First-principles data

compound, symmetry, method, remark, net magnetic moment [μB per formula unit]
NaF2, "Pnnm, #58", HSE, the magnetic order is undecided, 1.00
K2Mn3I8, "R-3m, #166", r2SCAN+U+rVV10, the magnetic order is undecided, 15.00
Ca5Mn4O9, Cm, r2SCAN+U, -, 0.00
RbCrTi3O8, "Cm, #8", r2SCAN+rVV10, -, 0.00
MgZnCo2F10, "C2, #5", optB88-vdW, another spin order may be lower, 8.00
MgCo3Cr8O16, "P-4m2, #115", r²SCAN, another spin order may be lower, 15.01
2H-MoS2, P63/mmc, r2SCAN+rVV10, -, 0.00
KLuFeO3, Cmcm, r2SCAN+U, -, 0.00
Cs2InCrI2Cl4, "I4/mmm, #139", DFT-LDA, another spin order may be lower, 3.0
SrYbRh4, "F-43m, #216", r²SCAN, the magnetic order is undecided, 0.00
Ac3Ge2C12, "P-3m1, #164", r2SCAN+D4, -, 0.00
La2CoPt3Ge4, "P-4m2, #115", r²SCAN, -, 0.00
GeVSe, "P4/nmm, #129", r²SCAN, -, 0.00
YMnCoGe2, "F222, #22", LAK, another spin order may be lower, 5.16
Li2MoO3 (lithium molybdate(IV)), "P-1, #2", r2SCAN+U, -, 0.00
HgSiO3, R-3, r2SCAN0, -, 0.00
K2MnPdCl6, "P2_1/c, #14", r2SCAN+U, -, 7.0
orthorhombic bismuth titanate, "Aea2, #41", r2SCANh, -, 0.00
Sc3SiN, "Pm-3m, #221", r²SCAN, -, 0.00
Ca3GeSe2S2, Cm, r2SCAN+rVV10, -, 0.00
SrMnSnBr6, "P-31c, #163", r2SCAN+U+rVV10, -, 0.00
PbMn2F6, P-31m, r²SCAN, -, 0.00
Rb3SbO2Cl4, "P4/mbm, #127", r2SCAN+rVV10, -, 0.00
Ti2NbB6, "P6/mmm, #191", r²SCAN, -, 0.00